When Ca4YScS6 (space group C2/m) (keeping the Ca4YScSe6 lattice) is calculated with BEEF-vdW, the DOS near EF (about ±0.4 eV) is 0.485 states/eV per atom.
We ran GGA-PBEsol on TaVNi12Ga2 (space group I4/mmm) (remark: doubtful: the average over energy may be far from the value at the Fermi level itself, and can even change the other way) and found that its DOS near EF (about ±0.4 eV) is 0.570 states/eV per atom.